Simulation summary

Crystal  Space group  Theory  Remark  Bulk over shear modulus  Longitudinal sound speed [km/s]  Transverse sound speed [km/s]  Mean sound speed [km/s]  Debye temperature [K]  Minimum lattice thermal conductivity [W/(m K)]
triclinic C$_{12}$H$_{24}$N$_{10}$O$_{8}$Zn  P$\bar{1}$  r2SCAN+rVV10  -  3.24  4.51  2.11  2.37  340  1.1
tetragonal PtCrMo$_{2}$N  P4/mmm  r2SCAN  metallic, and in good metals electrons carry most of the heat  1.93  6.05  3.35  3.73  470  1.3
Sc2PtIn  P4/mmm  r2SCAN  metallic, and in good metals electrons carry most of the heat  3.21  3.96  1.86  2.09  229  0.58
orthorhombic Sr$_{5}$Sb$_{4}$  Cmce  r2SCAN+rVV10  -  1.84  3.61  2.03  2.25  205  0.40
KSb4F13  I-4  r2SCAN  -  1.99  2.92  1.60  1.79  210  0.53
orthorhombic AuCaBaSi$_{3}$  Fmmm  r2SCAN  metallic, and in good metals electrons carry most of the heat  1.56  4.91  2.89  3.20  330  0.71
monoclinic PtSr$_{2}$P$_{2}$  C2/m  r2SCAN  metallic, and in good metals electrons carry most of the heat  1.74  4.48  2.56  2.84  294  0.65
tetragonal RuGaMnO$_{6}$  P4$_{2}$nm  r2SCAN+U  -  2.30  7.84  4.11  4.60  636  1.9